Computed values

compound; space group; system; method; remark; surface formation energy [J m-2]
orthorhombic SrNbO₃; Imma; (001) surface plane; r²SCAN; -; 1.44
hexagonal U₃TiGe₅; P6₃/mcm; (112̄2) surface plane; r²SCAN; -; 1.38
TiPtCuAl; F-43m; (110) surface, 10.8 Å film; PBEsol; -; 1.89
Ir2Rh; P4/mmm; (110) surface, 7.6 Å film; r²SCAN; -; 3.07
rhombohedral KNbTe₂; R3̄m; (101̄4) surface plane; r²SCAN; perhaps lowered by a distortion; 0.24
hexagonal Re₃B₄; P6₃/mmc; (202̄1) surface plane; r²SCAN; -; 2.68
orthorhombic SrCO₃; Cmcm; (100) surface plane; r²SCAN; -; 0.31
monoclinic BaCaFeN₂; C2/m; (112̄) surface plane; r²SCAN; -; 0.69
orthorhombic Hf₄RhCu; Cmmm; (100) surface plane; r2SCAN+rVV10; -; 2.26
orthorhombic NiSnTe; Pmn2₁; (010) surface plane, outermost layer Te, subsurface Ni; r²SCAN; -; 0.63
trigonal YScSb₂; P3̄m1; (112̄0) surface plane, film thickness 12.6 Å; LDA; doubtful: it includes the strain energy of another functional's geometry; 1.16
tetragonal Rb₂KTcO₄; I4̄; (100) surface plane, film thickness 6.3 Å; WC; doubtful: it includes the strain energy of another functional's geometry; 0.26
monoclinic TaI₄; C2/m; (011) surface plane; r2SCAN+rVV10; -; 0.22
hexagonal MgLaCu₂; P6₃/mmc; (101̄0) surface plane, film thickness 7.9 Å; PBEsol; -; 1.27
orthorhombic Cs₂BaSiO₄; Cmce; (101) surface plane; r²SCAN; -; 0.50
hexagonal BaCuH; P6₃/mmc; (101̄5) surface plane; r²SCAN; -; 0.41